First-principles data

compound & space group & system & method & strain-induced change in total energy [meV per atom] & mean in-plane normal stress in the tension-positive convention [GPa] \\
\hline
rhombohedral tricalcium silicate & - & under biaxial strain of -3.6% in the (10$\bar{1}$0) plane & DFT-PBEsol & 22.05 & -7.634 \\
3R-tungsten disulfide & R3m, #160 & (0001) in-plane biaxial strain of +4.5%, no out-of-plane cell relaxation & rev-vdW-DF2 & 60.66 & 11.17 \\